r2SCAN+rVV10 run on MoWZrO7 in P2_1, monoclinic finished: V/N = 11.7 Å3/atom